DFT results

formula; space group; theory; unit cell volume (Z = 4) [Å³]
orthorhombic Ir2TaSi; Pnma; r²SCAN; 236.2